Calculated properties

## TbCoNiSi6 in Cmcm, element: Ni
r²SCAN results
average Ni 2p3/2 screening shift: 0.17 eV

## tetragonal LaNi2Sb2 in I4/mmm, element: Ni
r²SCAN results
average Ni 2p3/2 screening shift: 0.00 eV